formula & symmetry & functional & result \\
\hline
NbV2C2 & R-3m & DFT (r2SCAN) & EFG V$_{zz}$ (Nb) -1.22 ×10²¹ V/m²; η$_{Q}$(Nb) 0.00; unsigned quadrupole coupling constant (QCC) of Nb 9.48 MHz; frequency of the uppermost Nb NQR line 1.58 MHz; EFG V$_{zz}$ (V) -1.07 ×10²¹ V/m²; η$_{Q}$(V) 0.00 \\
MgHfAs$_{2}$ & R$\bar{3}$m & DFT (r2SCAN) & EFG V$_{zz}$ (Mg) 0.16 ×10²¹ V/m²; η$_{Q}$(Mg) 0.00; unsigned quadrupole coupling constant (QCC) of Mg 0.773 MHz; frequency of the uppermost Mg NQR line 0.232 MHz; EFG V$_{zz}$ (Hf) -4.03 ×10²¹ V/m²; η$_{Q}$(Hf) 0.00 \\
YTiTaIr$_{2}$ & I$\bar{4}$m2 & DFT (r2SCAN) & EFG V$_{zz}$ (Ta) 16.9 ×10²¹ V/m²; η$_{Q}$(Ta) 0.00; unsigned quadrupole coupling constant (QCC) of Ta 1292 MHz; frequency of the uppermost Ta NQR line 277 MHz \\
La$_{2}$Cu$_{4}$AuGa$_{3}$ & P$\bar{4}$m2 & DFT (r2SCAN) & EFG V$_{zz}$ (La) -4.48 ×10²¹ V/m²; η$_{Q}$(La) 0.29; unsigned quadrupole coupling constant (QCC) of La 22.3 MHz; frequency of the uppermost La NQR line 4.74 MHz \\
AgGa$_{2}$Se$_{4}$ & I$\bar{4}$ & r2SCAN+rVV10 & EFG V$_{zz}$ (Ag) 2.05 ×10²¹ V/m²; η$_{Q}$(Ag) 0.00; EFG V$_{zz}$ (Se) -12.6 ×10²¹ V/m²; η$_{Q}$(Se) 0.99 \\
Cu$_{2}$HfSi & Cmcm & DFT (r2SCAN) & EFG V$_{zz}$ (Cu) -1.23 ×10²¹ V/m²; η$_{Q}$(Cu) 0.94; unsigned quadrupole coupling constant (QCC) of Cu 6.54 MHz; frequency of the uppermost Cu NQR line 3.72 MHz; EFG V$_{zz}$ (Hf) -7.62 ×10²¹ V/m²; η$_{Q}$(Hf) 0.76 \\
Tb$_{2}$RuB$_{6}$ & Pbam & DFT (r2SCAN) & EFG V$_{zz}$ (Ru) -3.10 ×10²¹ V/m²; η$_{Q}$(Ru) 0.28; unsigned quadrupole coupling constant (QCC) of Ru 34.5 MHz; frequency of the uppermost Ru NQR line 10.2 MHz \\
MgV3Ru4 & P4/mmm & DFT (r2SCAN) & EFG V$_{zz}$ (Mg) 0.07 ×10²¹ V/m²; η$_{Q}$(Mg) 0.00; unsigned quadrupole coupling constant (QCC) of Mg 0.354 MHz; frequency of the uppermost Mg NQR line 0.106 MHz \\
La$_{2}$Fe$_{2}$I & P6$_{3}$/mmc & r2SCAN+rVV10 & EFG V$_{zz}$ (La) 2.62 ×10²¹ V/m²; η$_{Q}$(La) 0.88; unsigned quadrupole coupling constant (QCC) of La 13.1 MHz; frequency of the uppermost La NQR line 2.57 MHz; EFG V$_{zz}$ (Fe) -4.55 ×10²¹ V/m²; η$_{Q}$(Fe) 0.49 \\
Ti$_{2}$MnIr$_{2}$AgGa$_{2}$ & P$\bar{4}$m2 & DFT (r2SCAN) & EFG V$_{zz}$ (Ti) -0.23 ×10²¹ V/m²; unsigned quadrupole coupling constant (QCC) of Ti 1.38 MHz; frequency of the uppermost Ti NQR line 0.295 MHz; EFG V$_{zz}$ (Ag) -2.03 ×10²¹ V/m² \\
ZrRhPtIn & I$\bar{4}$m2 & DFT (r2SCAN) & EFG V$_{zz}$ (In) 3.10 ×10²¹ V/m²; η$_{Q}$(In) 0.00; unsigned quadrupole coupling constant (QCC) of In 58.0 MHz; frequency of the uppermost In NQR line 9.66 MHz \\
AgAu$_{2}$ & I4$_{1}$/amd & DFT (r2SCAN) & EFG V$_{zz}$ (Ag) -1.39 ×10²¹ V/m²; η$_{Q}$(Ag) 0.20 \\
Ba4SiP4 & P42/nmc & r2SCAN+rVV10 & EFG V$_{zz}$ (Ba) 6.04 ×10²¹ V/m²; η$_{Q}$(Ba) 0.94; unsigned quadrupole coupling constant (QCC) of Ba 34.5 MHz; frequency of the uppermost Ba NQR line 19.6 MHz; EFG V$_{zz}$ (Si) 0.24 ×10²¹ V/m²; η$_{Q}$(Si) 0.00 \\
C10H18CaCl2N2O4 & P21/c & r2SCAN+rVV10 & EFG V$_{zz}$ (Ca) 1.96 ×10²¹ V/m²; η$_{Q}$(Ca) 0.14; unsigned quadrupole coupling constant (QCC) of Ca 1.93 MHz; frequency of the uppermost Ca NQR line 0.414 MHz; EFG V$_{zz}$ (N) 2.15 ×10²¹ V/m²; η$_{Q}$(N) 0.90 \\
Cu2Co(AsO4)2 & P-1 & r2SCAN+U & EFG V$_{zz}$ (Cu) 18.3 ×10²¹ V/m²; η$_{Q}$(Cu) 0.89; unsigned quadrupole coupling constant (QCC) of Cu 97.1 MHz; frequency of the uppermost Cu NQR line 54.6 MHz; EFG V$_{zz}$ (Co) 7.64 ×10²¹ V/m²; η$_{Q}$(Co) 0.69 \\
YRuAl$_{11}$ & C2/m & DFT (r2SCAN) & EFG V$_{zz}$ (Y) -1.73 ×10²¹ V/m²; η$_{Q}$(Y) 0.79; EFG V$_{zz}$ (Ru) -1.71 ×10²¹ V/m²; η$_{Q}$(Ru) 0.79; unsigned quadrupole coupling constant (QCC) of Ru 19.0 MHz; frequency of the uppermost Ru NQR line 5.21 MHz \\
MgAu$_{2}$In & P2/m & DFT (r2SCAN) & EFG V$_{zz}$ (Mg) 0.44 ×10²¹ V/m²; η$_{Q}$(Mg) 0.01; unsigned quadrupole coupling constant (QCC) of Mg 2.14 MHz; frequency of the uppermost Mg NQR line 0.641 MHz; EFG V$_{zz}$ (In) -6.45 ×10²¹ V/m²; η$_{Q}$(In) 0.03 \\
MnFe3 & P63/mmc & DFT (r2SCAN) & EFG V$_{zz}$ (Mn) -0.66 ×10²¹ V/m²; η$_{Q}$(Mn) 0.00; unsigned quadrupole coupling constant (QCC) of Mn 5.24 MHz; frequency of the uppermost Mn NQR line 1.57 MHz; EFG V$_{zz}$ (Fe) -2.40 ×10²¹ V/m²; η$_{Q}$(Fe) 0.67 \\
Y$_{2}$TeSe & R3m & r2SCAN+rVV10 & EFG V$_{zz}$ (Te) 4.66 ×10²¹ V/m²; η$_{Q}$(Te) 0.00; EFG V$_{zz}$ (Se) -2.04 ×10²¹ V/m²; η$_{Q}$(Se) 0.00 \\
PbNi$_{3}$(P$_{2}$O$_{7}$)$_{2}$ & P2$_{1}$/c & r2SCAN+U & EFG V$_{zz}$ (Pb) -8.56 ×10²¹ V/m²; η$_{Q}$(Pb) 0.58 \\
Ca6Ag16N & Im-3m & DFT (r2SCAN) & EFG V$_{zz}$ (Ca) -3.84 ×10²¹ V/m²; η$_{Q}$(Ca) 0.00; unsigned quadrupole coupling constant (QCC) of Ca 3.78 MHz; frequency of the uppermost Ca NQR line 0.811 MHz; EFG V$_{zz}$ (N) 0.00 ×10²¹ V/m² \\
C$_{6}$H$_{10}$N$_{4}$O & P$\bar{1}$ & r2SCAN+rVV10 & EFG V$_{zz}$ (O) 12.1 ×10²¹ V/m²; η$_{Q}$(O) 0.97; unsigned quadrupole coupling constant (QCC) of O 7.51 MHz; frequency of the uppermost O NQR line 2.00 MHz \\
Y$_{3}$Ni$_{2}$Ir$_{7}$ & R$\bar{3}$m & DFT (r2SCAN) & EFG V$_{zz}$ (Ni) -0.68 ×10²¹ V/m²; η$_{Q}$(Ni) 0.00; unsigned quadrupole coupling constant (QCC) of Ni 2.66 MHz; frequency of the uppermost Ni NQR line 1.33 MHz \\
Ti$_{15}$NbO$_{32}$ & P$\bar{4}$m2 & r2SCAN+U & EFG V$_{zz}$ (Nb) 3.41 ×10²¹ V/m²; η$_{Q}$(Nb) 0.00; unsigned quadrupole coupling constant (QCC) of Nb 26.4 MHz; frequency of the uppermost Nb NQR line 4.39 MHz \\
LiAgIrF$_{6}$ & C2/c & DFT (r2SCAN) & EFG V$_{zz}$ (Li) 0.037 ×10²¹ V/m²; unsigned quadrupole coupling constant (QCC) of Li 0.035 MHz; frequency of the uppermost Li NQR line 0.019 MHz; EFG V$_{zz}$ (Ag) -3.95 ×10²¹ V/m²; η$_{Q}$(Ag) 0.74 \\
Sr$_{4}$Pb$_{3}$SnTe$_{8}$ & R$\bar{3}$m & r2SCAN+rVV10 & EFG V$_{zz}$ (Pb) 2.25 ×10²¹ V/m²; η$_{Q}$(Pb) 0.12; EFG V$_{zz}$ (Sn) 1.04 ×10²¹ V/m²; η$_{Q}$(Sn) 0.00 \\
NaSrCrH6 & F-43m & DFT (r2SCAN) & EFG V$_{zz}$ (Na) 0.00 ×10²¹ V/m²; EFG V$_{zz}$ (Sr) 0.02 ×10²¹ V/m²; η$_{Q}$(Sr) 0.00; unsigned quadrupole coupling constant (QCC) of Sr 0.147 MHz; frequency of the uppermost Sr NQR line 0.024 MHz; EFG V$_{zz}$ (Cr) 0.009 ×10²¹ V/m² \\
Sc$_{2}$Pt$_{2}$Ga$_{3}$Si & Cm & DFT (r2SCAN) & EFG V$_{zz}$ (Si) 1.63 ×10²¹ V/m²; η$_{Q}$(Si) 0.53 \\
Np$_{2}$Au$_{3}$Al$_{4}$Si$_{2}$ & Cmmm & DFT (r2SCAN) & EFG V$_{zz}$ (Si) 3.04 ×10²¹ V/m² \\
NaLi$_{6}$BiO$_{6}$ & R$\bar{3}$m & DFT (r2SCAN) & EFG V$_{zz}$ (Na) -0.24 ×10²¹ V/m²; η$_{Q}$(Na) 0.00; unsigned quadrupole coupling constant (QCC) of Na 0.614 MHz; frequency of the uppermost Na NQR line 0.307 MHz; EFG V$_{zz}$ (Li) 0.187 ×10²¹ V/m²; η$_{Q}$(Li) 0.15 \\
PtAlRhO$_{6}$ & P$\bar{3}$1c & DFT (r2SCAN) & EFG V$_{zz}$ (Al) 0.28 ×10²¹ V/m²; η$_{Q}$(Al) 0.00; unsigned quadrupole coupling constant (QCC) of Al 0.977 MHz; frequency of the uppermost Al NQR line 0.293 MHz; EFG V$_{zz}$ (Rh) 9.26 ×10²¹ V/m²; η$_{Q}$(Rh) 0.00 \\
Ni$_{9}$Ga$_{2}$Sb & P4/mmm & DFT (r2SCAN) & EFG V$_{zz}$ (Ga) -0.09 ×10²¹ V/m²; η$_{Q}$(Ga) 0.00; unsigned quadrupole coupling constant (QCC) of Ga 0.382 MHz; frequency of the uppermost Ga NQR line 0.191 MHz; EFG V$_{zz}$ (Sb) 4.84 ×10²¹ V/m²; η$_{Q}$(Sb) 0.00 \\